{"compound": "Ca3Mn2FeGe3", "space_group": "Pmmn", "method": "r2SCAN meta-GGA", "unit-cell volume [Å³]": 376.7, "number of formula units Z": 2}
{"compound": "zinc-blende GaN", "space_group": "F-43m", "method": "revTPSS", "unit-cell volume (8 atoms) [Å³]": 92.48}
{"compound": "CdO", "space_group": "Fm-3m", "method": "DFT (PBE)", "unit-cell volume [Å³]": 109.4, "number of atoms in the cell": 8}
{"compound": "SrBiO3", "space_group": "R-3", "method": "HSE06 hybrid DFT", "unit-cell volume (hexagonal axes, Z = 6) [Å³]": 467.1}
{"compound": "HfNb4C3N2", "space_group": "R-3m", "method": "r2SCAN meta-GGA", "unit-cell volume (hexagonal axes, 30 atoms) [Å³]": 338.1}
{"compound": "diamond cubic Si", "method": "LAK", "unit-cell volume [Å³]": 163.3, "number of atoms in the cell": 8, "volume per atom [Å³]": 20.41}
{"compound": "In2H2ClF3", "space_group": "Fmmm", "method": "DFT (PBE)", "unit-cell volume (32 atoms) [Å³]": 592.3, "volume per atom [Å³]": 18.51}
{"compound": "CaLu2O4", "space_group": "Pnma", "method": "DFT (PBEsol)", "unit-cell volume [Å³]": 361.8, "number of formula units Z": 4, "volume per atom [Å³]": 12.92}
{"compound": "Cs2RbNiO3", "space_group": "Amm2", "method": "r2SCAN meta-GGA", "unit-cell volume [Å³]": 329.1, "number of atoms in the cell": 14, "volume per atom [Å³]": 23.51}
{"compound": "vacancy-ordered double perovskite Rb2HfCl6", "space_group": "Fm-3m", "method": "DFT-LDA", "unit-cell volume [Å³]": 927.7, "number of atoms in the cell": 36}
{"compound": "Ti3Ru2Pt", "space_group": "P4/mmm", "method": "r2SCAN meta-GGA", "unit-cell volume [Å³]": 88.92, "number of formula units Z": 1}
{"compound": "Pr3As2S", "space_group": "Immm", "method": "r2SCAN meta-GGA", "unit-cell volume (Z = 2) [Å³]": 324.7, "volume per atom [Å³]": 27.06}
{"compound": "MgZnGeO4", "space_group": "Imma", "method": "SevenNet-l3i5 (machine-learned potential)", "unit-cell volume (Z = 4) [Å³]": 296.9}
{"compound": "Zn3SnO", "space_group": "Pm-3m", "method": "DFT (PBEsol)", "unit-cell volume (5 atoms) [Å³]": 77.73, "volume per atom [Å³]": 15.55}
{"compound": "Cs2Sr4BiSbO10", "space_group": "C2/m", "method": "MACE-MPA-0 (machine-learned potential)", "unit-cell volume (Z = 2) [Å³]": 636.5}
{"compound": "Co5GaB2", "space_group": "Immm", "method": "DFT (PBEsol)", "unit-cell volume [Å³]": 152.4, "number of formula units Z": 2, "volume per atom [Å³]": 9.528}
{"compound": "Fe5Si", "space_group": "P-3m1", "method": "DFT (PBEsol)", "unit-cell volume (Z = 1) [Å³]": 64.20}
{"compound": "LaSn", "space_group": "Cmcm", "method": "r2SCAN meta-GGA", "unit-cell volume (16 atoms) [Å³]": 515.0, "volume per atom [Å³]": 32.19}
{"compound": "Be2CdZnTeSe3", "space_group": "Cm", "method": "revPBE+D3", "unit-cell volume [Å³]": 354.2, "number of atoms in the cell": 16, "volume per atom [Å³]": 22.14}
{"compound": "Ru4NiAl5", "space_group": "P4/mmm", "method": "r²SCAN-L", "unit-cell volume [Å³]": 131.1, "number of atoms in the cell": 10}
{"compound": "Sn2GeSi", "space_group": "C2/m", "method": "GFN1-xTB (tight binding)", "unit-cell volume [Å³]": 435.2, "number of formula units Z": 4}
{"compound": "Mg2TeO5", "space_group": "C2/c", "method": "MACE-MPA-0 (machine-learned potential)", "unit-cell volume [Å³]": 366.3, "number of atoms in the cell": 32}
{"compound": "Al3W3Mo2", "space_group": "Cmm2", "method": "HSEsol", "unit-cell volume (16 atoms) [Å³]": 243.2}
{"compound": "PtCuAl3", "space_group": "P3m1", "method": "EAM (force field)", "remark": "doubtful: it relaxed to a cell whose proportions differ from the given one's by over 8%", "unit-cell volume [Å³]": 78.94, "number of formula units Z": 1}
{"compound": "Ga2SiTe", "space_group": "P-4m2", "method": "r2SCAN meta-GGA", "unit-cell volume (4 atoms) [Å³]": 103.0}
{"compound": "Ti2Sn3", "space_group": "Cmce", "method": "r2SCAN meta-GGA", "unit-cell volume [Å³]": 837.6, "number of atoms in the cell": 40}
{"compound": "Ca4SmO(BO3)3", "space_group": "Cm", "method": "r2SCAN meta-GGA", "unit-cell volume [Å³]": 453.2, "number of formula units Z": 2}
{"compound": "Cu3RhAl4", "space_group": "Im-3m", "method": "r2SCAN meta-GGA", "unit-cell volume [Å³]": 207.9, "number of atoms in the cell": 16, "volume per atom [Å³]": 12.99}
{"compound": "Ba4SnGeP4", "space_group": "P2_1", "method": "DFT (PBEsol)", "unit-cell volume (20 atoms) [Å³]": 596.4}
{"compound": "MnSeO3", "space_group": "Pnma", "method": "r²SCAN+U", "unit-cell volume (20 atoms) [Å³]": 248.4}
{"compound": "SrRu3Rh3As4", "space_group": "P-6m2", "method": "DFT (PBE)", "unit-cell volume [Å³]": 175.7, "number of formula units Z": 1}
{"compound": "NiPt3Ag2Cu2Al8", "space_group": "Fmm2", "method": "DFT (PBEsol)", "unit-cell volume [Å³]": 919.5, "number of formula units Z": 4}